Calculated properties

crystal, space group, case, method, remark, result
Be3Mn3Se4Te2, P3m1, -, MACE-MPA-0 (machine-learned potential), not the ground state, Voigt–Reuss–Hill shear modulus 15.08 GPa; VRH Young's modulus 40.69 GPa; elastic stiffness coefficient c11 59.70 GPa; elastic stiffness coefficient c12 23.32 GPa; elastic stiffness coefficient c13 37.04 GPa; elastic stiffness coefficient c33 120.6 GPa
AlB2-type YB2, P6/mmm, "Pb replacing Y, 1-in-8 replacement", DFT-PBEsol, -, electronic density of states near the Fermi level (within about 0.4 eV) 0.330 states/eV per atom
double perovskite Ba2NiMoO6, -, -, r²SCAN+U, -, position of the highest-frequency peak in the oxygen NQR spectrum 0.669 MHz
La2Pt3GaSn4, P-4m2, -, DFT (r2SCAN), -, total DOS at the Fermi energy calculated with SOC 0.36 per eV per atom
CuHg2AlSe2S2, Fmm2, -, DFT (r2SCAN), -, average distance between Se and its 4 nearest neighbours 2.540 Å
BaCdPuO5, C2/c, -, r²SCAN+U, -, absolute value of the spin moment μ_S at the Pu site (SOC included) 1.87 μB
K2CoP4O12, Cc, -, r²SCAN+U, -, bulk modulus K 40 GPa
Pt2TiSiS6, P2/m, -, r²SCAN+rVV10, -, net magnetization 0.0 μB/atom